First-principles data

Calculations on Cs4AgAu3 [P4/mmm] with r²SCAN yield a cell volume (16 atoms) of 640.6 Å³. Calculations on AuMn [Pm-3m] with PET-OMat-S (machine-learned potential) (remark: not the ground state) yield a cell volume (Z = 1) of 33.13 Å³ and a volume per atom of 16.57 Å³.